{"compound": "Rb2KFeF5", "space_group": "Pmm2, orthorhombic", "method": "r2SCAN+U", "calculated density [g/cm3]": 3.66, "energy above the convex hull of competing phases [meV per atom]": 24}
{"compound": "ordered Cs0.5Na0.5O", "space_group": "Pmmn, orthorhombic", "method": "r2SCAN", "calculated density [g/cm3]": 4.32, "cohesive energy [eV/atom]": 2.98}
{"compound": "Na4CuO4", "space_group": "Cmcm, orthorhombic", "method": "r2SCAN", "calculated density [g/cm3]": 2.94, "cohesive energy [eV/atom]": 3.27}
{"compound": "Cd2Ni3F15", "space_group": "R3, rhombohedral", "method": "r2SCAN+U", "calculated density [g/cm3]": 4.68}
{"compound": "InTa3Se6", "space_group": "P-62m, hexagonal", "method": "r2SCAN", "calculated density [g/cm3]": 7.24, "energy above the convex hull of competing phases [meV per atom]": -1, "cohesive energy [eV/atom]": 5.02, "total DOS at the Fermi energy [per eV per atom]": 0.49}
{"compound": "La3Co2N3", "space_group": "I4/mmm", "method": "r2SCAN", "calculated density [g/cm3]": 7.01, "energy above the convex hull of competing phases [meV per atom]": 102, "cohesive energy [eV/atom]": 5.49, "total DOS at the Fermi energy [per eV per atom]": 0.26}
{"compound": "K4MgTe3O12", "space_group": "R-3m, rhombohedral", "method": "r2SCAN", "calculated density [g/cm3]": 4.35, "energy above the convex hull of competing phases [meV per atom]": 19, "cohesive energy [eV/atom]": 3.90}
{"compound": "Ga2TeSe2", "space_group": "I41md, tetragonal", "method": "r2SCAN+rVV10", "calculated density [g/cm3]": 4.99, "energy above the convex hull of competing phases [meV per atom]": -10, "cohesive energy [eV/atom]": 3.39}
{"compound": "CsH", "space_group": "Cmcm, orthorhombic", "method": "r2SCAN+rVV10", "calculated density [g/cm3]": 3.95, "energy above the convex hull of competing phases [meV per atom]": 16, "cohesive energy [eV/atom]": 1.84, "experimental value": "CsH (Fm-3m): cohesive energy = 82 kcal/mol, or 1.78 eV per atom; CsH (rock salt, Fm-3m): density = 3.42 g/cm³ (direct determination)"}
{"compound": "V2BeB6", "space_group": "P6/mmm, hexagonal", "method": "r2SCAN", "calculated density [g/cm3]": 4.27, "cohesive energy [eV/atom]": 6.04, "total DOS at the Fermi energy [per eV per atom]": 0.26}
{"compound": "Rb2AgSbCl6", "space_group": "Fm-3m, cubic", "method": "r2SCAN+rVV10", "calculated density [g/cm3]": 3.48, "energy above the convex hull of competing phases [meV per atom]": 17, "cohesive energy [eV/atom]": 3.07}
{"compound": "RbCr(C2O4)2·2H2O", "space_group": "C2/m, monoclinic", "method": "r2SCAN", "calculated density [g/cm3]": 2.37, "energy above the convex hull of competing phases [meV per atom]": 38, "cohesive energy [eV/atom]": 5.02}
{"compound": "ThXeO4F4", "space_group": "F-43m, cubic", "method": "r2SCAN+rVV10", "calculated density [g/cm3]": 2.69, "energy above the convex hull of competing phases [meV per atom]": 979, "cohesive energy [eV/atom]": 3.42}
{"compound": "HfIr2Zn", "space_group": "Fm-3m, cubic", "method": "r2SCAN", "calculated density [g/cm3]": 16.94, "energy above the convex hull of competing phases [meV per atom]": -45, "cohesive energy [eV/atom]": 6.32, "total DOS at the Fermi energy [per eV per atom]": 0.08}
{"compound": "LiAuC2", "space_group": "P-6m2, hexagonal", "method": "r2SCAN", "calculated density [g/cm3]": 5.86, "energy above the convex hull of competing phases [meV per atom]": 449, "cohesive energy [eV/atom]": 4.87}
{"compound": "BaGa2As2O7", "space_group": "R32, rhombohedral", "method": "r2SCAN+rVV10", "calculated density [g/cm3]": 4.37, "energy above the convex hull of competing phases [meV per atom]": 27, "cohesive energy [eV/atom]": 4.91}
{"compound": "InBN", "space_group": "Pca21, orthorhombic", "method": "r2SCAN+rVV10", "calculated density [g/cm3]": 4.52, "energy above the convex hull of competing phases [meV per atom]": 115, "cohesive energy [eV/atom]": 5.41, "total DOS at the Fermi energy [per eV per atom]": 0.20}
{"compound": "Sr3LuTa7O22", "space_group": "P312, trigonal", "method": "r2SCAN", "calculated density [g/cm3]": 7.97, "energy above the convex hull of competing phases [meV per atom]": 53, "cohesive energy [eV/atom]": 7.16}
{"compound": "Rb2AgVSe4", "space_group": "I-42m", "method": "r2SCAN+rVV10", "calculated density [g/cm3]": 4.84, "energy above the convex hull of competing phases [meV per atom]": 74, "cohesive energy [eV/atom]": 3.51}
{"compound": "Na3Ca2TaO6", "space_group": "Fddd, orthorhombic", "method": "r2SCAN", "calculated density [g/cm3]": 4.65, "energy above the convex hull of competing phases [meV per atom]": -17, "cohesive energy [eV/atom]": 5.47}
{"compound": "K2Ag4S3", "space_group": "C2/m, monoclinic", "method": "PBE", "calculated density [g/cm3]": 4.73, "energy above the convex hull of competing phases [meV per atom]": 31, "cohesive energy [eV/atom]": 2.83}
{"compound": "CsIn2C4", "space_group": "Pmma, orthorhombic", "method": "r2SCAN+rVV10", "calculated density [g/cm3]": 4.34, "energy above the convex hull of competing phases [meV per atom]": 67, "cohesive energy [eV/atom]": 5.35, "total DOS at the Fermi energy [per eV per atom]": 0.38}
{"compound": "PdBe2", "space_group": "Fddd, orthorhombic", "method": "r2SCAN", "calculated density [g/cm3]": 6.69, "cohesive energy [eV/atom]": 4.31, "total DOS at the Fermi energy [per eV per atom]": 0.206}
{"compound": "ThRhGe", "space_group": "Pnma, orthorhombic", "method": "r2SCAN", "calculated density [g/cm3]": 11.09, "energy above the convex hull of competing phases [meV per atom]": 44, "cohesive energy [eV/atom]": 6.04, "total DOS at the Fermi energy [per eV per atom]": 0.64}